{"compound": "HfRhPtIn", "space_group": "I-4m2", "method": "PBEsol", "remark": "without LO-TO splitting", "top optical phonon [cm-1]": 186}
{"compound": "Mg3ZnS3Te", "space_group": "Pm", "method": "SevenNet-0 (machine-learned potential)", "remark": "without LO-TO splitting", "top optical phonon [cm-1]": 294}
{"compound": "In2Te", "space_group": "P-3m1", "method": "PBEsol", "remark": "without LO-TO splitting", "top optical phonon [cm-1]": 116}
{"compound": "ScSnTe", "space_group": "P4/nmm", "method": "PBEsol", "remark": "without LO-TO splitting", "top optical phonon [cm-1]": 199}
{"compound": "Zr2Ti3VC6", "space_group": "P4/mmm", "method": "PET-MAD-S 1.6 (machine-learned potential)", "remark": "without LO-TO splitting", "top optical phonon [cm-1]": 721}
{"compound": "LiO8", "space_group": "Cm", "system": "at 6 GPa", "method": "PET-OMAD-S (machine-learned potential)", "remark": "without LO-TO splitting", "top optical phonon [cm-1]": 1523}
{"compound": "TaNi2Si2", "space_group": "I4/mmm", "method": "PBEsol", "remark": "without LO-TO splitting", "top optical phonon [cm-1]": 562}
{"compound": "Ba3In4O9", "space_group": "R32", "method": "r2SCAN", "remark": "has imaginary modes; without LO-TO splitting", "top optical phonon [cm-1]": 675}